Simulation summary

Ga3InP4 (R3m) by DFT (PBEsol) -> volume of the conventional unit cell (hexagonal axes) 513.1 Å³, number of formula units Z 3
Ge9Si7 (Pm) by Tersoff (force field) -> volume of the conventional unit cell (16 atoms) 343.0 Å³
Lu15BiO16Se8 (Cm) by r²SCANh -> conventional cell volume 1312 Å³, number of atoms in the cell 80
Li2FePd3O8 (R-3m) by r2SCAN meta-GGA -> unit-cell volume (hexagonal axes, 42 atoms) 464.9 Å³
CoPdSe3 (R3c) by PET-OMAD-S (machine-learned potential) -> cell volume V (hexagonal axes) 532.8 Å³, number of formula units Z 6, volume per atom 17.76 Å³
SrPdZn2In (Imm2) by r²SCAN+SOC -> conventional cell volume (Z = 2) 218.1 Å³
elpasolite Cs2KEuF6 by r2SCAN meta-GGA -> cell volume 866.0 Å³, number of formula units Z 4, volume per atom 21.65 Å³
Co2HfGe2 (Fmmm) by DFT (PBEsol) (remark: doubtful: it relaxed to a cell whose proportions differ from the given one's by over 8%) -> conventional cell volume 280.4 Å³, number of formula units Z 4, volume per atom 14.02 Å³